Al(AsF6)F2 (space group P-1) / r2SCAN / theoretical VBM–CBM gap 6.25 eV
KAcSnO4 (space group No. 107) / r2SCAN shifted to the HSE06 gap / n∞ 1.91 / ε∞ 3.64 / index of refraction n for 589 nm light 1.94 / long-wavelength birefringence 0.030 / Δn at 589 nm 0.032 / νd 39
Y4MgPt (space group No. 216) / r2SCAN / m(Mg) 0.03 Bohr magnetons
Ca2Ge(011) on rhombohedral GeTe(11-20) / r2SCAN+rVV10 / work of separation 1.51 J m-2 / minimum distance across the interface d_min 2.30 angstrom / interface dipole -2.08 eV
Sc3In5 (space group No. 65) / MACE-MPA-0 (machine-learned potential) (remark: without LO-TO splitting) / highest-frequency Γ mode without LO–TO splitting 190 1/cm
Fe2MnGa (space group I4/mmm), (112) surface, ending in Fe2MnGa over Fe2MnGa / r2SCAN / surface energy γ 1.67 J m-2
NdMnB4 (space group Pbam), (111) surface / r2SCAN / surface energy γ 2.21 J m-2
RaN2 (space group No. 15) / r2SCAN / volume per atom 20.3 Å3/atom
Ca2CoGa4Ge2 (space group No. 139) / r2SCAN / minimum cobalt–gallium bond distance d_min 2.45 angstrom / minimum gallium–germanium bond distance d_min 2.74 angstrom / minimum calcium–germanium bond distance d_min 2.99 angstrom
Ba2Ca3Rh2 (space group No. 12) / r2SCAN / principal component of the electric field gradient at the barium site 5.15 ×10²¹ V/m² / EFG asymmetry (Ba) 0.86 / Ba quadrupolar coupling constant CQ (absolute value) 29.4 MHz / maximum barium nuclear quadrupole resonance (NQR) frequency 16.4 MHz / principal component of the electric field gradient at the rhodium site -4.51 ×10²¹ V/m² / EFG asymmetry (Rh) 0.05
Ca4Ir8P7 (space group No. 11) / r2SCAN / Ca-3d N(EF) per eV per Ca atom 0.31 / Ir-5d N(EF) per eV per Ir atom 0.43 / P-3p N(EF) per eV per P atom 0.27
W2Fe21P6 (space group No. 225) / r2SCAN / theoretical band gap with SOC 0.00 eV
Sc3TiPt12 (space group No. 123) / r2SCAN (remark: metallic, and in good metals electrons carry most of the heat) / K/G 2.22 / longitudinal acoustic velocity 4.66 km s⁻¹ / transverse speed of sound 2.47 km s⁻¹ / average elastic wave velocity vm 2.76 km s⁻¹ / Debye temperature 330 K / κL,min 0.86 W/(m·K)
GeSe on GeH / r2SCAN+rVV10 with HSE06 band edges (remark: this method failed a lab check: barrier for holes) / hole barrier from GeH into GeSe -0.127 eV
amorphous ITO (In:Sn = 85:15) / r2SCAN (remark: a learned potential made the glass) / εs 16.615
Zr2S3Se (space group No. 6) / r2SCAN+rVV10 / mean distance d_avg of the 6 nearest atoms from the Zr site 2.597 angstrom
La3PN5 (space group No. 140) / r2SCAN+rVV10 / volume per atom 14.3 Å3/atom
L12 VRh3, Co on the vanadium site, 1 out of 8 / AM05 (remark: doubtful: it includes the strain energy of another functional's geometry) / substitution energy E_sub 1.95 eV
VRhIr6 (space group No. 123) / r2SCAN / average partial charge on vanadium by Bader partitioning 1.40 e / average partial charge on rhodium by Bader partitioning 0.15 e / average partial charge on iridium by Bader partitioning -0.26 e
Pa2AsN2 (space group No. 164) / r2SCAN / interband contribution to ε2 at 3 eV 12 / interband contribution to ε2 at 5 eV 8.6
C2H8Ag2ClN5O3S2 (space group No. 2) / r2SCAN+rVV10 / energy spacing of the two uppermost valence bands 0.07 eV
Sr3Ga11 (space group No. 71) / r2SCAN / real permittivity ε′ at 633 nm -5.1 / imaginary relative permittivity (2nk) at 633 nm 26
Ca2Ni5C3 (space group No. 127) / r2SCAN / Ca-3d N(EF) per eV per Ca atom 0.25 / Ni-3d N(EF) per eV per Ni atom 0.73 / C-2p N(EF) per eV per C atom 0.34
KCoRhSe3 (space group No. 11) / r2SCAN / volume per atom 23.0 Å3/atom